First-principles data

At the r2SCAN+rVV10 level, n-decane (C10H22) shows an elastic tensor component C44 of 4.3 GPa, an elastic tensor component C55 of 7.0 GPa, an elastic tensor component C66 of 3.7 GPa, an elastic tensor component C14 of 1.0 GPa, an elastic tensor component C15 of 0.9 GPa and an elastic tensor component C16 of -0.6 GPa.
At the r2SCAN meta-GGA level, CaCoNi [Imma] shows a ⟨q_Bader⟩(Ca) of 1.25 e, a ⟨q_Bader⟩(Co) of -0.49 e and a ⟨q_Bader⟩(Ni) of -0.75 e.